First-principles data

compound; symmetry; method; remark; result
MoSi2O6; C2/c; r²SCAN+U; -; "unit-cell volume 442.4 Å³; number of atoms in the cell 36"
InY3Li4F16; P-4, tetragonal; DFT-r2SCAN; -; unit-cell volume (Z = 1) 279.8 Å³
Ga3InN4; Cm; DFT-PBE; -; "unit-cell volume 204.6 Å³; number of formula units Z 2"
rock salt KCl; Fm-3m, cubic; rVV10; -; unit-cell volume (Z = 4) 242.6 Å³
rutile-type RuO2; -; SevenNet-l3i5 (machine-learned potential); -; unit-cell volume (Z = 2) 64.81 Å³
Bi2TlIn; I-42d, tetragonal; DFT-r2SCAN; -; "unit-cell volume (Z = 4) 637.9 Å³; volume per atom 39.87 Å³"
SnS; P-1, triclinic; r²SCAN+rVV10; -; unit-cell volume (8 atoms) 198.2 Å³
PtCoW2Nb4; R-3m, rhombohedral; DFT-r2SCAN; -; "unit-cell volume (hexagonal axes) 392.4 Å³; number of atoms in the cell 24; volume per atom 16.35 Å³"
Ta2ZrC3; C2/c, monoclinic; DFT-r2SCAN; -; "unit-cell volume 560.2 Å³; number of formula units Z 8"
Al2Pt9Zr; P4/mmm, tetragonal; DFT-r2SCAN; -; unit-cell volume (Z = 1) 182.9 Å³
MgSiN2; P3m1; SevenNet-l3i5 (machine-learned potential); -; "unit-cell volume (4 atoms) 44.85 Å³; volume per atom 11.21 Å³"
AlScO3; R-3, rhombohedral; DFT-r2SCAN; -; "unit-cell volume (hexagonal axes) 300.3 Å³; number of formula units Z 6; volume per atom 10.01 Å³"
AgHf2Mg; P4mm, tetragonal; DFT-r2SCAN; -; "unit-cell volume 82.48 Å³; number of formula units Z 1"
ScZrZn2; Fm-3m; DFT-r2SCAN; -; unit-cell volume (Z = 4) 293.9 Å³
RhRbSe2; R-3m, rhombohedral; DFT-PBEsol; -; "unit-cell volume (hexagonal axes) 280.5 Å³; number of formula units Z 3"
spinel Cr2CoO4; Fd-3m, cubic; revPBE+D3; D3 may have made this false; unit-cell volume (Z = 8) 572.9 Å³